Computed values

Task: estimate the DFT (r2SCAN) result for orthorhombic Ba2O3Pd (Immm).
Answer: magnetic moment 0.00 μB/formula unit

Q: What does DFT-LDA give for cubic AlRh2V (Fm-3m)?
A: The magnetic moment per formula unit is 1.21 μB.

Q: What does r²SCAN+U+rVV10 give for orthorhombic Cl12Fe3Rb5 (Fmm2)?
A: The net magnetic moment is 0.00 μB/formula unit.

Task: estimate the DFT (PBE) result for trigonal Al6CoCu3 (P3m1).
Answer: total magnetic moment 0.00 μB/formula unit

Task: estimate the SOGGA result for rhombohedral Co6Ni2ScTi3 (R3m) (remark: another spin order may be lower).
Answer: net moment 4.70 μB/formula unit

Task: estimate the DFT (r2SCAN) result for NiAs-type aluminum phosphide (P6_3/mmc).
Answer: magnetic moment per formula unit 0.00 μB

Task: estimate the DFT (r2SCAN) result for tetragonal Fe4PdPt2 (I4mm) (remark: another spin order may be lower).
Answer: total spin moment 12.06 μB per formula unit

Task: estimate the DFT (PBEsol) result for TiSiSe (P4/nmm).
Answer: magnetic moment 0.00 μB per formula unit

Q: What does hybrid DFT (HSE06) give for cubic OPbTi3 (Pm-3m) (remark: another spin order may be lower)?
A: The total magnetic moment per formula unit is 4.61 μB.

Q: What does r²SCAN+rVV10 give for tetragonal Ba3O4Pt (I4/mmm)?
A: The total magnetic moment is 0.00 μB per formula unit.

Q: What does DFT (r2SCAN) give for trigonal C2Cr3Ga2Mo (P3m1)?
A: The net moment is 1.69 μB/formula unit.

Q: What does hybrid DFT (HSE06) give for triclinic La17O36Sc6W (P1) (remark: the magnetic order is undecided)?
A: The magnetic moment is 3.0 μB per formula unit.

Task: estimate the DFT (r2SCAN) result for hexagonal CaCd4In (P6/mmm).
Answer: total spin moment 0.00 μB/formula unit

Task: estimate the DFT (r2SCAN) result for tetragonal AsOYZn (P4/nmm).
Answer: net magnetic moment 0.00 μB per formula unit

Q: What does DFT (r2SCAN) give for tetragonal BBaCuGdO5 (P4bm) (remark: the magnetic order is undecided)?
A: The net magnetic moment is 0.00 μB/formula unit.

Q: What does SOGGA11 give for orthorhombic FeIn (Cmmm) (remark: another spin order may be lower)?
A: The net magnetisation per formula unit is 2.00 μB.